formula  space group  system  theory  remark  calculated band gap Eg [eV]  observed
Bi2PoSe2  No. 166  -  HSE06+D3  without spin-orbit coupling  0.67  -
PbRuF6  P-1  -  HSE06  -  2.19  -
Cs2AuBi  Cmcm  -  AM05  -  0.83  -
SrZn2Si2  No. 129  -  r2SCAN  -  0.00  -
Sr2Zn2SiN4  No. 2  -  r2SCAN  -  0.88  -
SrRh2Ga2  P4/nmm  -  r2SCAN  -  0.00  -
LiGaW2O8  No. 13  -  HSE06  -  4.71  -
MgSeO4 (magnesium selenate)  No. 82  -  DD-PBE0  -  9.48  -
Ga3AlPAs3  No. 156  -  r2SCAN+D3(BJ)  -  1.31  -
CsLiZrBr6  No. 163  -  r2SCAN+rVV10  -  3.33  -
VRu3  No. 221  -  r2SCAN  -  0.00  -
V2PdN  No. 166  -  r2SCAN+rVV10  -  0.00  -
Tl2ZnNiF6  P4/mmm  -  HSE06  -  4.51  -
Ca6Co3ScO12  C2  -  HSE06  -  2.75  -
MnVFeSi  No. 216  superlattice, 1/1 stacking  LDA  not the ground state  0.00  -
Zn32O16TeSe15  I-4  -  r2SCANh  -  1.65  -
La3RhCd3Sn2  No. 189  -  PBEsol  -  0.00  -
La2TaMoN5  No. 4  -  HSE06  -  0.23  -
cubic cesium antimonide  No. 225  -  HSE06  -  1.49  band gap = 1.6 eV (DO3)
La2IrO6  P21/c  -  HSE06  -  2.00  -
W3S2Se2Te2  No. 156  under 1.5 GPa pressure  GW (G0W0@HSE06)  -  1.05  -
La3BiO6  R-3  -  HSE06  -  3.87  -
BaAg2BSe4  I-42m  (100) surface, 13.6 Å film  HISS  -  0.00  -
SrPbZn2O2S2  P3m1  -  HSE06  -  3.33  -